Computed values

Crystal & Space group & Theory & Remark & Result \\
\hline
antiperovskite tetramanganese nitride & - & r²SCAN & - & highest phonon frequency 599 cm-1; mean phonon frequency 261 cm-1; Debye temperature of the mean phonon frequency 501 K; widest phonon gap 210 cm-1; zero point energy 48.5 meV/atom; isochoric specific heat at 298 K 0.456 J/(g K) \\
Cu$_2$CdGeSe$_2$S$_2$ & #5 & r²SCAN & - & highest phonon frequency 368 cm-1; highest longitudinal phonon frequency at gamma 368 cm-1; mean phonon frequency 171 cm-1; Debye temperature of the mean phonon frequency 327 K; widest phonon gap 38 cm-1; zero point energy 31.7 meV/atom \\
CuIrF$_6$ & #2 & r²SCAN & may be too low, without LO-TO splitting & highest phonon frequency 601 cm-1 \\
Y3Ag3TeS8 & R-3m & r²SCAN & - & highest phonon frequency 306 cm-1; highest longitudinal phonon frequency at gamma 304 cm-1; mean phonon frequency 156 cm-1; Debye temperature of the mean phonon frequency 300 K; widest phonon gap 0 cm-1; zero point energy 29.0 meV/atom \\
LaCoIrO6 & P312 & r2SCAN+U & - & highest phonon frequency 740 cm-1; mean phonon frequency 370 cm-1; Debye temperature of the mean phonon frequency 710 K; widest phonon gap 114 cm-1; zero point energy 68.8 meV/atom; isochoric specific heat at 298 K 0.346 J/(g K) \\
brushite CaHPO$_4$·2H$_2$O & - & r2SCAN+rVV10 & - & highest phonon frequency 3637 cm-1; highest longitudinal phonon frequency at gamma 3637 cm-1; mean phonon frequency 922 cm-1; Debye temperature of the mean phonon frequency 1769 K; widest phonon gap 1281 cm-1; zero point energy 171.5 meV/atom \\
CdZnSe$_2$ & #115 & r2SCAN+rVV10 & - & highest phonon frequency 232 cm-1; highest longitudinal phonon frequency at gamma 232 cm-1; mean phonon frequency 139 cm-1; Debye temperature of the mean phonon frequency 266 K; widest phonon gap 0 cm-1; zero point energy 25.8 meV/atom \\
La$_5$Cu$_5$O$_{13}$ & #83 & r²SCAN & has imaginary modes; may be too low, without LO-TO splitting & highest phonon frequency 606 cm-1 \\